crystal; space group; case; functional; V/N [A^3/atom]
IrV2Ti8; C2/m, no. 12; -; r2SCAN; 16
Al4TiIr3; P2/m, no. 10; -; r2SCAN; 14
CrIr3; Pm-3m; +3% uniaxial strain along [111]; PBEsol; 14
InAl3P3As; Pmm2; -0.75% biaxial strain in the (001) plane; GFN1-xTB (tight binding); 22